Calculated properties

1. ZnIn4Ga3 in C2/m: r²SCAN CIE L* 95, color coordinate a* -1, b* value -1, CIELAB chroma C* 1
2. Cs5CuP2 in P63/mmc: r²SCAN r2SCAN-calculated gap in the absence of spin-orbit effects 0.32 eV
3. Au4Al3 in I4/mmm, +3.6% shear deformation between [110] and [001]: SevenNet-0 (machine-learned potential) frequency of the lowest Γ-point optical mode (negative values denote imaginary frequencies) 11.19 cm⁻¹
4. CaEuPBr in R3m: r2SCAN+rVV10 Ca-site Vzz 1.75 ×10²¹ V/m², EFG asymmetry parameter η at the Ca site 0.00, modulus of the calcium nuclear quadrupole coupling e²Qq/h 1.73 MHz, highest ν_NQR(Ca) 0.371 MHz, Eu-site Vzz 6.09 ×10²¹ V/m², EFG asymmetry parameter η at the Eu site 0.00
5. Na3PaHf2S6 in C2/m: r²SCAN Pa 6d partial density of states at the Fermi level per eV per Pa atom 0.37, Pa 5f partial density of states at the Fermi level per eV per Pa atom 1.26, Hf 5d partial density of states at the Fermi level per eV per Hf atom 0.91, S 3p partial density of states at the Fermi level per eV per S atom 0.058
6. In7PAs6 in R3m, -1% axial strain in the [11-20] direction: SevenNet-0+D3(BJ) (machine-learned potential) frequency of the lowest Γ-point optical mode (negative values denote imaginary frequencies) 21.67 cm⁻¹
7. Zr4BiAs2P in P-6m2: r²SCAN modulus of the arsenic nuclear quadrupole coupling e²Qq/h 14.5 MHz, highest ν_NQR(As) 7.23 MHz, P-site Vzz -0.91 ×10²¹ V/m², EFG asymmetry parameter η at the P site 0.00
8. V4Mn5Al in P4/mmm: r²SCAN absorption cross section per unit volume of a small sphere in water from 400 to 700 nm 11 μm²/μm³, absorption cross section per unit volume of a small sphere in water from 700 to 1350 nm 5.6 μm²/μm³
9. MnSn2O6 in P42/mnm: r²SCAN magnetic moment per atom 0.33 μ_B/atom
10. Ag3NbTe4 in P-43m: r2SCAN+rVV10 average on-site harmonic force constant for silver 78 N/m, average on-site harmonic force constant for niobium 230 N/m, average on-site harmonic force constant for tellurium 125 N/m
11. Pd6PtAu2 in C2/m: r²SCAN occupation n_4d per Pd atom 9.3, centroid of the occupied Pd 4d PDOS (EF = 0) -2.41 eV, occupation n_5d per Pt atom 8.9, centroid of the occupied Pt 5d PDOS (EF = 0) -2.89 eV, occupation n_5d per Au atom 9.7, centroid of the occupied Au 5d PDOS (EF = 0) -4.01 eV
12. molybdenite (MoS2) in P63/mmc, beryllium incorporated on the molybdenum sublattice (Be_Mo): r2SCAN+rVV10 with HSE06 band edges (remark: further charges may be stable) no-phonon line energy for electron trapping by the defect in charge state 0 1.04 eV, E_rel (e⁻ capture at q = 0) 0.03 eV, peak emission energy Eem for electron capture at charge 0 (if radiative) 1.01 eV, emission linewidth at 300 K for electron capture by the 0 charge state 0.09 eV